First-principles data

Within PBEsol, wurtzite zinc oxide is found to have a unit-cell volume of 47.23 Å³ and a number of formula units Z of 2.

LiO (lithium peroxide) in No. 136 was studied in PBEsol, where its unit cell volume equals 77.22 Å³ and its number of atoms in the cell equals 8.

Within r²SCAN, CaLa2Fe3C6 in No. 38 is found to have a volume of the conventional unit cell (Z = 2) of 333.6 Å³.

CaHfO2F2 in No. 160 was studied in revPBE, where its cell volume V (hexagonal axes) equals 232.2 Å³ and its number of atoms in the cell equals 18.

Within PBE0, Na2BiIO6 in No. 225 is found to have a unit cell volume (Z = 4) of 563.7 Å³.

Within r2SCAN+U, AgNiF5 in C2/c is found to have a unit cell volume (Z = 4) of 369.0 Å³ and a volume per atom of 13.18 Å³.

GeSiC in No. 156 was studied in MACE-MPA-0 (machine-learned potential), where its cell volume (6 atoms) equals 85.08 Å³.

Li2MnSnSe4 in No. 82 was studied in r2SCAN+rVV10, where its volume of the conventional unit cell (16 atoms) equals 401.1 Å³ and its volume per atom equals 25.07 Å³.

Within r²SCAN, RuGa2 in No. 70 is found to have a unit cell volume of 336.0 Å³ and a number of formula units Z of 8.

Cd2ZnSeTe2 in No. 119 was studied in HSE06, where its volume of the unit cell (Z = 2) equals 372.4 Å³.

Nb2Co2AlSb in No. 122 was studied in r²SCAN, where its volume of the conventional unit cell equals 395.5 Å³ and its number of formula units Z equals 4.

Within r2SCAN+rVV10, K2Ge3Br8 in No. 12 is found to have a unit-cell volume (26 atoms) of 862.4 Å³.